Computed values

Ca2AgSbS4 (Fmm2) was studied in r2SCAN meta-GGA, where its unit cell volume equals 731.8 Å³ and its number of formula units Z equals 4.
C$_4$H$_6$N$_4$ (C2/c) was studied in r²SCAN+rVV10, where its conventional cell volume (112 atoms) equals 943.0 Å³.
BaPd$_2$Sb$_2$ (barium palladium antimonide) (I4/mmm) was studied in r2SCAN meta-GGA, where its volume of the conventional unit cell equals 249.9 Å³ and its number of formula units Z equals 2.
LiAgCu intermetallic (Imma) was studied in SevenNet-0 (machine-learned potential), where its unit cell volume equals 202.7 Å³ and its number of atoms in the cell equals 12.
Ca$_6$La$_6$O$_{27}$B$_8$ (Cm) was studied in r2SCAN meta-GGA, where its cell volume equals 1164 Å³, its number of formula units Z equals 2 and its volume per atom equals 12.38 Å³.
SrTiB$_2$O$_6$ (R$\bar{3}$) was studied in r²SCAN+rVV10, where its unit cell volume (hexagonal axes, 30 atoms) equals 333.9 Å³ and its volume per atom equals 11.13 Å³.
Within DFT (PBE), SnGe$_2$SeTe$_2$ (P3m1) is found to have a unit cell volume of 169.1 Å³ and a number of formula units Z of 1.
Ni$_3$RuGeSi$_3$ (R3) was studied in SevenNet-l3i5 (machine-learned potential), where its unit-cell volume (hexagonal axes, Z = 3) equals 296.6 Å³.
Within r²SCANh, In$_4$ZnMgGe$_2$N$_8$ (Pc) is found to have a unit cell volume of 426.2 Å³ and a number of formula units Z of 2.
Within DFT (PBEsol), NiAs-type TiTe is found to have a unit cell volume (Z = 2) of 81.17 Å³.
Within HSE06 hybrid DFT, Mo2Ge3Te (Cm) is found to have a unit cell volume of 212.4 Å³, a number of formula units Z of 2 and a volume per atom of 17.70 Å³.
Within HISS, Nb$_3$Mn$_8$Zn intermetallic (P3m1) is found to have a unit cell volume (Z = 1) of 148.1 Å³.